Computed values

- Cs2InCrI6 in Fm-3m: HSE (remark: not the ground state) magnetic moment 3.0 μB per formula unit
- CdAlCl4 in R-3: r2SCAN+D4 magnetic moment 0.00 μB per formula unit
- Cs2ScRe(CN)6 in Fm-3m: r2SCAN+rVV10 magnetic moment 0.00 μB per formula unit
- low-temperature phase MnBi in P63/mmc: r2SCAN+rVV10 magnetic moment 3.9 μB per formula unit
- MgPb2 in P63/mmc: rev-vdW-DF2 magnetic moment 0.00 μB per formula unit
- thortveitite-type Co2P2O7: DFT-LDA (remark: other calculations of this phase find no net moment) magnetic moment 6.00 μB per formula unit
- Cu2InCrSe4 in Pm: r²SCAN magnetic moment 0.00 μB per formula unit
- AgFeSe2 in Pmc21: r²SCAN magnetic moment 0.00 μB per formula unit
- UAsTe in I4/mmm: r²SCAN (remark: other calculations of this phase find no net moment) magnetic moment 2.26 μB per formula unit
- K5CuO2(O2) in Cccm: r2SCAN+U magnetic moment 0.00 μB per formula unit
- BaGa2SnO6 in P63/m: HSE magnetic moment 0.00 μB per formula unit
- NiTi6N7 in I4/mmm: r²SCAN magnetic moment 0.00 μB per formula unit
- BiFe2AlO6 in R3: GGA-PBE magnetic moment 0.00 μB per formula unit
- CaNiAl4Ge2 in R-3m: r²SCAN magnetic moment 0.00 μB per formula unit
- Rh2O3(II)-type Al2O3: r2SCANh magnetic moment 0.00 μB per formula unit
- ScTi3C4 in R-3m: r²SCAN magnetic moment 0.00 μB per formula unit
- YSnTe2Se2 in P4/nmm: r2SCAN+rVV10 magnetic moment 0.00 μB per formula unit
- ScMn6Sn4Ge2 in P6/mmm: r²SCAN magnetic moment 0.00 μB per formula unit
- PrAu2Al in Pnma: r²SCAN (remark: 4f moments left out) magnetic moment 0.00 μB per formula unit
- Mg3NiSb in Pnma: r2SCAN+rVV10 magnetic moment 0.00 μB per formula unit
- TcBTeO8 in C2221: r2SCAN+rVV10 magnetic moment 0.00 μB per formula unit
- VMn2Hf in Fm-3m: GGA-PBEsol magnetic moment 0.46 μB per formula unit
- Zr3GeC in Cmcm: r²SCAN magnetic moment 0.00 μB per formula unit
- FePdNi2B2 in Fmm2: r2SCAN+rVV10 (remark: not the ground state) magnetic moment 2.88 μB per formula unit
- VCoAs in Pnma: r²SCAN magnetic moment 0.00 μB per formula unit
- Ba3Zn2NiO6 in C2: GGA-PBEsol (remark: another spin order may be lower) magnetic moment 2.00 μB per formula unit
- 2H-WTe2 in P63/mmc: GGA-PBE magnetic moment 0.00 μB per formula unit
- NaIr2B2 in Fddd: r²SCAN magnetic moment 0.00 μB per formula unit
- Li5InS2 in P4/nmm: r2SCAN+rVV10 magnetic moment 0.00 μB per formula unit
- VZr2S3Se3 in P3m1: rVV10+SOC (remark: another spin order may be lower) magnetic moment 1.05 μB per formula unit
- Tl3TaSe4 in P-43m: HSEsol magnetic moment 0.00 μB per formula unit
- MgMn6Sn6 in P6/mmm: r²SCAN magnetic moment 0.00 μB per formula unit